First-principles data

Calculations on RhZn in Pm-3m with LDA yield a N(E) within ~0.4 eV of E_F of 0.896 states/eV per atom.
With r2SCAN+rVV10, we obtain for Rb2O2 in #71 a mass per unit volume of 3.92 g/cm3, an energy relative to competing phases of -96 meV atom⁻¹ and a cohesive energy (E_coh) of 3.02 eV atom⁻¹. Measurements on it find a density of 3.8 g/cm³.
With r²SCAN, we obtain for VCr2Si6 in I4/mmm a computed energy band gap of 0.0 eV.
With r2SCAN0, we obtain for RbBF4 in I41/amd a computed smallest direct band-gap energy E_g,dir of 11.56 eV, a mass per unit volume of 3.25 g/cm3 and an energy relative to competing phases of -310 meV atom⁻¹.
With r2SCANh, we obtain for (H3O)HSO4 in #1 a total magnetic moment per atom of 0.0 μB per atom.
Calculations on Cs2GeSbAs in #46 with r2SCAN+rVV10 yield a volume per atom of 40 Å^3/atom.
Calculations on HgCd2F6 in #164 with HSE06 yield a computed smallest direct band-gap energy E_g,dir of 3.92 eV, a mass per unit volume of 7.30 g/cm3 and an energy relative to competing phases of 2 meV atom⁻¹.
With r2SCAN+rVV10, we obtain for InTe in P3m1 a formation energy per atom of -0.3 eV atom⁻¹. In experiments on InTe (I4/mcm), the formation enthalpy is -17.2 kcal/mol (298 K).